formula & space group & functional & result \\
\hline
BaMnP2S8 & P-3 & r2SCAN & rms displacement of Ba along c at 298 K 0.120 Å; √⟨u_⊥c²⟩ of Ba at 298 K 0.122 Å; rms displacement of Mn along c at 298 K 0.092 Å; √⟨u_⊥c²⟩ of Mn at 298 K 0.080 Å; rms displacement of P along c at 298 K 0.098 Å; √⟨u_⊥c²⟩ of P at 298 K 0.082 Å \\
Y2CoPtC & P4/mmm & r2SCAN & electronic density of states near the Fermi level (within about 0.4 eV) 0.451 states/eV per atom \\
triclinic RbK2PuI8 & P-1 & r²SCAN+U & plutonium 5f band centre (filled states only, Fermi level at zero) -2.22 eV; I 5p orbital occupancy per atom 5.3; iodine 5p band centre (filled states only, Fermi level at zero) -1.70 eV \\
trigonal CaRhTeO6 & P312 & r2SCAN & Ca-projected ⟨ω_ph⟩ 198 cm⁻¹; Rh-projected ⟨ω_ph⟩ 270 cm⁻¹; Te-projected ⟨ω_ph⟩ 239 cm⁻¹; O-projected ⟨ω_ph⟩ 459 cm⁻¹ \\